Calculated properties

At the r2SCAN+rVV10 level, TiAlN2(001) [rock salt (100)] grown on hexagonal NbN(10-10) shows an ideal work of separation (W_sep) of 4.24 J m-2, a minimum atom–atom distance between film and substrate of 1.89 Å and a work function difference (TiAlN2 minus NbN) of -3.09 eV.

According to r2SCAN+rVV10, BeSe(110) grown on BaCu2S2(001) has an ideal work of separation (W_sep) of 0.73 J m-2, a minimum atom–atom distance between film and substrate of 2.06 Å and an interfacial dipole of -0.02 eV.

According to r2SCAN+rVV10, TiAl3(112) grown on La2Hf2O7(110) (remark: this method failed a lab check: work of separation) has an ideal work of separation (W_sep) of 0.845 J m-2.

At the r2SCAN+rVV10 level, BaO2(001) grown on GeSe(001) shows an ideal work of separation (W_sep) of 0.44 J m-2, a minimum atom–atom distance between film and substrate of 1.68 Å and an interfacial dipole of 1.21 eV.

According to r2SCAN+rVV10, As(0001) grown on cubic ZrO2(111) (remark: this method failed a lab check: work of separation) has an ideal work of separation (W_sep) of 0.53 J m-2.

At the r2SCAN+rVV10 level, WSe2(0001) grown on Na2S(111) shows an ideal work of separation (W_sep) of 0.26 J m-2, a minimum atom–atom distance between film and substrate of 3.05 Å and an interfacial dipole of 0.52 eV.

At the r2SCAN+rVV10 level, AuSn(0001) grown on CaUO4(01-12) (remark: this method failed a lab check: work of separation) shows an ideal work of separation (W_sep) of 0.72 J m-2.

According to r2SCAN+rVV10, the fluorite-structured BaF2(110)–Au(111) interface (remark: this method failed a lab check: a work of adhesion's change between two substrates) has a separation work of 0.40 J m-2, an effective work of adhesion min(W_sep, 2γ_metal) of 0.40 J m-2 and a contact angle (CA) of 133 degrees.

At the r2SCAN+rVV10 level, the Al-terminated 211 MAX-structured Ta2AlC(0001)–Pb(001) interface shows a separation work of 1.56 J m-2, an effective work of adhesion min(W_sep, 2γ_metal) of 0.933 J m-2, a contact angle (CA) of 0 degrees and a metal–substrate distance of 2.50 Å.

At the r2SCAN+rVV10 level, MgAg(111) grown on CaMg2Bi2(0001) (remark: this method failed a lab check: work of separation) shows an ideal work of separation (W_sep) of 1.55 J m-2.

At the r2SCAN+rVV10 level, Sr2Sn(100) grown on InBO3(10-11) shows an ideal work of separation (W_sep) of 1.89 J m-2, a minimum atom–atom distance between film and substrate of 2.36 Å and an interfacial dipole of -1.31 eV.

According to r2SCAN+rVV10, the Ti-terminated Mn5Si3-structured Ti5Si3(0001)–Sc(0001) interface has a separation work of 2.89 J m-2, an effective work of adhesion min(W_sep, 2γ_metal) of 2.89 J m-2, a contact angle (CA) of 22 degrees and a metal–substrate distance of 1.56 Å.

At the r2SCAN+rVV10 level, NiAl(110) on W-ended WC(0001) (tungsten carbide structure) shows a separation work of 4.27 J m-2, an effective work of adhesion min(W_sep, 2γ_metal) of 4.00 J m-2, a contact angle (CA) of 0 degrees and a metal–substrate distance of 2.23 Å.

According to r2SCAN+rVV10, TaAs2(20-1) grown on TiB(001) has an ideal work of separation (W_sep) of 3.15 J m-2, a minimum atom–atom distance between film and substrate of 2.09 Å and a work function difference (TaAs2 minus TiB) of 1.36 eV.

According to r2SCAN+rVV10, Ta2Se(001) grown on BaSnO3(100) (remark: this method failed a lab check: work of separation) has an ideal work of separation (W_sep) of 0.60 J m-2.

According to r2SCAN+rVV10, LaRu2(110) grown on Co2FeAl(110) has an ideal work of separation (W_sep) of 3.92 J m-2, a minimum atom–atom distance between film and substrate of 2.46 Å and a work function difference (LaRu2 minus Co2FeAl) of -1.26 eV.